Sr$_{3}$Rh$_{2}$Zn$_{4}$ in C2/m, No. 12 was studied in r2SCAN, where its colour CIELAB (L*) equals 79, its colour CIELAB (a*) equals -1, its colour CIELAB (b*) equals -2 and its colour CIELAB (C*) equals 2.
Mg$_{2}$Ir$_{2}$Ga in P4/mbm, No. 127 was studied in r2SCAN, where its colour CIELAB (L*) equals 81, its colour CIELAB (a*) equals -5, its colour CIELAB (b*) equals 10 and its colour CIELAB (C*) equals 11.
Mg2RhAl in P4mm was studied in r2SCAN, where its colour CIELAB (L*) equals 80, its colour CIELAB (a*) equals -2, its colour CIELAB (b*) equals -2 and its colour CIELAB (C*) equals 3.
Within r2SCAN, HfPtCu in I4mm, No. 107 is found to have a colour CIELAB (L*) of 71, a colour CIELAB (a*) of -3, a colour CIELAB (b*) of 0.00 and a colour CIELAB (C*) of 3.
Within r2SCAN, Pd$_{5}$Cu$_{7}$ in C2/m, No. 12 is found to have a colour CIELAB (L*) of 82, a colour CIELAB (a*) of 1, a colour CIELAB (b*) of 6 and a colour CIELAB (C*) of 6.
Pd$_{6}$B in Fddd, No. 70 was studied in r2SCAN, where its colour CIELAB (L*) equals 82, its colour CIELAB (a*) equals 1, its colour CIELAB (b*) equals 3 and its colour CIELAB (C*) equals 3.
HfSb$_{2}$ in P4/nmm, No. 129 was studied in r2SCAN, where its colour CIELAB (L*) equals 80, its colour CIELAB (a*) equals -1, its colour CIELAB (b*) equals 5 and its colour CIELAB (C*) equals 5.
Within r2SCAN, YPtAu$_{2}$ in I4/mmm, No. 139 is found to have a colour CIELAB (L*) of 77, a colour CIELAB (a*) of 2, a colour CIELAB (b*) of 3 and a colour CIELAB (C*) of 4.
V2Rh3Ir3 in Pm was studied in r2SCAN, where its colour CIELAB (L*) equals 87, its colour CIELAB (a*) equals -1, its colour CIELAB (b*) equals -2 and its colour CIELAB (C*) equals 2.
Within r2SCAN, CaYGa$_{6}$ in Pmm2, No. 25 is found to have a colour CIELAB (L*) of 85, a colour CIELAB (a*) of 1, a colour CIELAB (b*) of 1 and a colour CIELAB (C*) of 2.
Within r2SCAN, Ag$_{9}$ZnAl$_{2}$ in P4/mmm, No. 123 is found to have a colour CIELAB (L*) of 91, a colour CIELAB (a*) of -6, a colour CIELAB (b*) of 11 and a colour CIELAB (C*) of 12.
Within r²SCAN+rVV10, Sr$_{6}$Sb$_{3}$O$_{2}$ in I4/mmm, No. 139 is found to have a colour CIELAB (L*) of 51, a colour CIELAB (a*) of -2, a colour CIELAB (b*) of -7 and a colour CIELAB (C*) of 7.
Nb$_{5}$Ga$_{2}$As in I4/mcm, No. 140 was studied in r2SCAN, where its colour CIELAB (L*) equals 77, its colour CIELAB (a*) equals 1, its colour CIELAB (b*) equals 1 and its colour CIELAB (C*) equals 2.
Y2Sc3S6 in C2/m was studied in r2SCAN, where its colour CIELAB (L*) equals 39, its colour CIELAB (a*) equals 30, its colour CIELAB (b*) equals 2 and its colour CIELAB (C*) equals 31.
Mg$_{2}$Rh$_{5}$PtB$_{2}$ in P4/mbm, No. 127 was studied in r2SCAN, where its colour CIELAB (L*) equals 81, its colour CIELAB (a*) equals -1, its colour CIELAB (b*) equals 4 and its colour CIELAB (C*) equals 4.
Ag$_{12}$ZnSn$_{3}$ in P4/mmm, No. 123 was studied in r2SCAN, where its colour CIELAB (L*) equals 90, its colour CIELAB (a*) equals 4, its colour CIELAB (b*) equals 14 and its colour CIELAB (C*) equals 14.
Nd$_{2}$ScSi$_{2}$ in P4/mbm, No. 127 was studied in r2SCAN, where its colour CIELAB (L*) equals 74, its colour CIELAB (a*) equals -2, its colour CIELAB (b*) equals 1 and its colour CIELAB (C*) equals 2.
Within r2SCAN, Ca$_{2}$Rh$_{2}$Sn in P4/mbm, No. 127 is found to have a colour CIELAB (L*) of 76, a colour CIELAB (a*) of -2, a colour CIELAB (b*) of -3 and a colour CIELAB (C*) of 4.
Mg2Hf2Ir3 in R-3m was studied in r2SCAN, where its colour CIELAB (L*) equals 76, its colour CIELAB (a*) equals -2, its colour CIELAB (b*) equals 12 and its colour CIELAB (C*) equals 13.
Within r2SCAN, Hf$_{2}$ZrRu$_{3}$ in P$\bar{3}$m1, No. 164 is found to have a colour CIELAB (L*) of 76, a colour CIELAB (a*) of 2, a colour CIELAB (b*) of 4 and a colour CIELAB (C*) of 4.
Y$_{2}$ReC$_{2}$ in Pnma, No. 62 was studied in r2SCAN, where its colour CIELAB (L*) equals 70, its colour CIELAB (a*) equals 2, its colour CIELAB (b*) equals -2 and its colour CIELAB (C*) equals 3.
Within r²SCAN+U, EuNpO$_{4}$ in R$\bar{3}$m, No. 166 is found to have a colour CIELAB (L*) of 54, a colour CIELAB (a*) of 5, a colour CIELAB (b*) of 2 and a colour CIELAB (C*) of 5.
CaLa$_{2}$Pt$_{2}$ in P4/mbm, No. 127 was studied in r2SCAN, where its colour CIELAB (L*) equals 72, its colour CIELAB (a*) equals 9, its colour CIELAB (b*) equals 6 and its colour CIELAB (C*) equals 10.
Within r2SCAN, Ca$_{2}$CuAu$_{3}$Sn$_{4}$ in P$\bar{4}$m2, No. 115 is found to have a colour CIELAB (L*) of 73, a colour CIELAB (a*) of -1, a colour CIELAB (b*) of -4 and a colour CIELAB (C*) of 4.
Ba$_{2}$Pd$_{4}$AuSb$_{3}$ in P$\bar{4}$m2, No. 115 was studied in r2SCAN, where its colour CIELAB (L*) equals 72, its colour CIELAB (a*) equals 2, its colour CIELAB (b*) equals 12 and its colour CIELAB (C*) equals 13.
Within r2SCAN, LaTiSi$_{3}$ in P6$_{3}$/mmc, No. 194 is found to have a colour CIELAB (L*) of 74, a colour CIELAB (a*) of 2, a colour CIELAB (b*) of -7 and a colour CIELAB (C*) of 8.
Pt$_{2}$AuGe$_{4}$ in C2/m, No. 12 was studied in r2SCAN, where its colour CIELAB (L*) equals 82, its colour CIELAB (a*) equals 2, its colour CIELAB (b*) equals 3 and its colour CIELAB (C*) equals 3.
Within r2SCAN, NiRh$_{3}$ in P4/mmm, No. 123 is found to have a colour CIELAB (L*) of 91, a colour CIELAB (a*) of 0.00, a colour CIELAB (b*) of 2 and a colour CIELAB (C*) of 2.
Within r2SCAN, RhGaSn$_{3}$ in C2/m, No. 12 is found to have a colour CIELAB (L*) of 85, a colour CIELAB (a*) of -2, a colour CIELAB (b*) of 1 and a colour CIELAB (C*) of 2.
Within r²SCAN+rVV10, InSbSe$_{2}$ in R$\bar{3}$m, No. 166 is found to have a colour CIELAB (L*) of 86, a colour CIELAB (a*) of 1, a colour CIELAB (b*) of 6 and a colour CIELAB (C*) of 6.
NdNiAl$_{4}$ in Cmcm, No. 63 was studied in r2SCAN, where its colour CIELAB (L*) equals 79, its colour CIELAB (a*) equals 0.00, its colour CIELAB (b*) equals 0.00 and its colour CIELAB (C*) equals 0.00.
Within r2SCAN, MgAu$_{5}$In$_{2}$ in I4/mmm, No. 139 is found to have a colour CIELAB (L*) of 92, a colour CIELAB (a*) of -2, a colour CIELAB (b*) of 3 and a colour CIELAB (C*) of 4.